{"formula": "gamma-Si3N4", "sg": "Fd-3m", "case": "Si on N's site", "xc": "DD-RSH-CAM", "(0/-1) CTL below the CBM [eV]": 1.52}
{"formula": "BC18OF15", "sg": "P-1", "xc": "r²SCAN+rVV10", "E_f [eV/atom]": -0.86}
{"formula": "AgPS", "sg": "Pnma", "xc": "r²SCAN", "electron Fröhlich coupling constant": 0.507, "electron polaron stabilization energy [meV]": 10, "effective mass of the electron polaron [mₑ]": 0.53, "hole Fröhlich parameter αh": 0.367, "hole polaron binding energy [meV]": 7.3, "polaron mass for holes [mₑ]": 0.38}
{"formula": "NaTl2CrF6", "sg": "Fm-3m", "xc": "r²SCAN+U shifted to the HSE06 gap", "RI (long-wavelength limit)": 1.74, "optical permittivity ε_opt": 3.02, "589 nm refractive index": 1.77, "Abbe coefficient": 41, "photon energy at which the direct absorption coefficient reaches 1 μm⁻¹ [eV]": 5.05, "theoretical E_onset − Eg [eV]": 0.32}
{"formula": "SrPd6Ga12", "sg": "R-3m", "xc": "r²SCAN", "plasma energy [eV]": 2.52, "Fermi-surface rms average of vF [×10⁵ m/s]": 4.54, "ρ0λ product [×10⁻¹⁶ Ω m²]": 38.0, "lowest free-carrier plasma energy [eV]": 2.49, "largest principal value of ωp [eV]": 2.57, "ρ0λ along the best axis [×10⁻¹⁶ Ω m²]": 34.4}
{"formula": "palladium(II) selenide", "sg": "P42/mbc", "case": "Cl on the Se site (ClSe), site 8g at 0.4 0.9 0.25, in the growth that favours it most", "xc": "r²SCAN with HSE06 band edges", "remark": "further charges may be stable", "formation energy for EF in the middle of the band gap [eV]": 0.36}
{"formula": "Ru2Be3", "sg": "P4/mbm", "xc": "r²SCAN", "mean Bader charge on ruthenium atoms [e]": -2.27, "mean Bader charge on beryllium atoms [e]": 1.52}
{"formula": "Ba4SrRh2Pd2Ge4H5F", "sg": "Imm2", "xc": "r²SCAN", "transport spin polarization (negative if minority spins dominate) [%]": 0.00, "lowest Drude plasma frequency in any crystal direction [eV]": 0.05, "intraband plasma frequency maximised over crystal directions [eV]": 3.08, "resistivity × mean free path (ρλ) [10⁻¹⁶ Ω m²]": 31.9, "ρ × λ (best axis) [10⁻¹⁶ Ω m²]": 21.1, "root mean square Fermi velocity [10⁵ m/s]": 3.62}
{"formula": "TaVCr", "sg": "Imma", "xc": "r²SCAN", "unscreened intraband plasma energy [eV]": 4.11, "minimum principal-axis bare plasma energy ħω_p,min [eV]": 3.89, "position of the lowest plasmon resonance [eV]": 11.12, "solar absorptance αs (opaque) [%]": 39, "luminous transmittance T_lum for a 10 nm thin film [%]": 10, "bandwidth of hyperbolic dispersion [eV]": 0.00}
{"formula": "magnesium germanium nitride", "sg": "R-3m", "xc": "GGA-PBEsol", "lowest zone-center optical phonon frequency (negative if imaginary) [cm⁻¹]": 213.7}
{"formula": "amorphous Ge17Se83", "xc": "r²SCAN+rVV10", "remark": "a learned potential made the glass", "average Z*(Ge) [e]": 2.36, "average Z*(Se) [e]": -0.48}
{"formula": "BiW on an a-HfO2 substrate", "xc": "r²SCAN with HSE06 band edges", "remark": "a learned potential made the glass; doubtful", "hole injection barrier [eV]": 3.68}
{"formula": "GeN", "sg": "P21/m", "xc": "r²SCAN", "net magnetic moment μ [μB/atom]": 0.00}
{"formula": "La substituting for Ni at the NiSi2(001)/Si(001) interface", "case": "1.69×10¹⁴ per cm²", "xc": "r²SCAN", "remark": "another sort of site lies lower; the Fermi level reaches a band edge; a lone dopant may differ; an idealized interface; this method failed its lab check", "electron Schottky barrier height shift, doped minus undoped [eV]": -0.26}
{"formula": "Ra2ScTaO6", "sg": "Fm-3m", "xc": "r²SCAN", "theoretical lowest direct bandgap [eV]": 3.63, "theoretical Eg (with SOC) [eV]": 3.52}
{"formula": "Sr8In2Ge", "sg": "C2/m", "xc": "r²SCAN", "B0 [GPa]": 21}
{"formula": "OsP2(101) with a MgO(100) overlayer", "xc": "r²SCAN+rVV10", "interface separation energy [J m⁻²]": 0.83, "shortest interatomic distance across the interface [Å]": 2.66, "interfacial dipole shift [eV]": -1.55}
{"formula": "CoFeSe4", "sg": "P21/c", "xc": "HSE06", "theoretical lowest direct bandgap [eV]": 0.17}
{"formula": "BaGdAuTe3", "sg": "Cmcm", "xc": "r²SCAN+rVV10", "maximum local spin magnetic moment μ_spin within a sphere [μ_B]": 7.02, "mean spin-splitting energy over the uppermost 1 eV of the occupied bands [eV]": 0.012, "mean spin splitting ⟨ΔEs⟩ of the empty bands (lowest 1 eV) [eV]": 0.005, "energy difference E_non-AM − EAM between the most stable non-altermagnetic and altermagnetic orders [meV per magnetic atom]": 0.0}
{"formula": "β-trilithium phosphate", "case": "-2% uniaxial strain along [100]", "expt.": "unstrained Li3PO4 (γ, Pnma): band gap = 8.0 eV (single crystal)", "xc": "evGW@r²SCAN", "theoretical minimum direct band gap [eV]": 10.32}
{"formula": "Cu2AuSi", "sg": "Pnma", "xc": "r²SCAN", "EFG tensor eigenvalue Vzz for Cu [×10²¹ V/m²]": 1.02, "quadrupole asymmetry parameter for copper": 0.55, "magnitude of CQ(Cu) [MHz]": 5.42, "highest pure quadrupole resonance frequency of copper [MHz]": 2.84, "EFG tensor eigenvalue Vzz for Si [×10²¹ V/m²]": 2.81, "quadrupole asymmetry parameter for silicon": 0.79}
{"formula": "La4Bi3As", "sg": "Cmmm", "xc": "r²SCAN+rVV10", "CIE 1976 lightness": 66, "CIELAB a*": -2, "CIELAB b* (+ yellow, − blue)": -5, "C* (CIELAB color)": 5}
{"formula": "Fe3NiSi", "sg": "R-3m", "case": "u: 6.3, double counting: fixed, bands: r2scan, kelvin: 600", "xc": "r²SCAN+DMFT at 600 K with U = 6.3 eV and a fixed double counting", "magnetic-ion contribution to the states at the poorer edge of the DMFT gap (0 if there is no gap or a wide band sets it) [%]": 0.00}
{"formula": "Sc2PtCuAl4", "sg": "Amm2", "xc": "r²SCAN", "plasma energy [eV]": 3.24, "Fermi-surface rms average of vF [×10⁵ m/s]": 4.82, "ρ0λ product [×10⁻¹⁶ Ω m²]": 24.8, "lowest free-carrier plasma energy [eV]": 2.02, "largest principal value of ωp [eV]": 3.96, "ρ0λ along the best axis [×10⁻¹⁶ Ω m²]": 17.1}